First-principles data

Formula  Theory  Remark  Unrelaxed work of separation [J/m²]  Spacing [Å]  Work function of the contact [eV]  Change of vacuum level on adding the sheet [eV]
single-layer MoTe2/ZrC(100) interface  r2SCAN+rVV10  -  0.515  3.31  4.01  0.0412
single-layer MoTe2/Mo(111) interface  r2SCAN+rVV10  -  1.63  2.13  4.05  0.187
single-layer phosphorene/Cu3Au(111) interface  r2SCAN+rVV10  -  1.20  2.34  4.99  -0.399
single-layer SnSe/Cu(111) interface  r2SCAN+rVV10  -  1.123  2.48  4.890  -0.709
single-layer HfS2/NbS2 interface  r2SCAN+rVV10  -  0.258  3.27  6.29  -0.122
single-layer BiOBr/Al(111) interface  r2SCAN+rVV10  -  0.282  3.45  4.09  0.384
monolayer ZrSe3 on Co(0001)  r2SCAN+rVV10  the sheet didn't stay whole  1.89  2.21  4.96  0.130
single-layer MoSSe (Se side down)/Rh(111) interface  r2SCAN+rVV10  -  1.394  2.369  5.231  0.117
single-layer SnSe2/NiAl(110) interface  r2SCAN+rVV10  the sheet didn't stay whole  4.205  1.949  4.891  0.607
monolayer MoTe2 on Ta2Se  r2SCAN+rVV10  -  0.356  3.50  3.78  0.226